Computed values

At the r2SCAN+DMFT at 600 K with a fixed double counting, paramagnetic, with an assumed rate for phonons level, Mn4FeAl5Si5 (I4mm) (double counting: fixed, bands: r2scan, kelvin: 600) shows a dc resistivity ρ at T = 600 K (DMFT) of 1318 micro-ohm cm.